DFT results

1. PdCrO2 [R-3m]: DFT (PBEsol) (remark: not the ground state) net moment 2.83 μB/formula unit
2. Li2Sn3P4O14 [P-1]: hybrid DFT (HSE06) total magnetic moment per formula unit 0.00 μB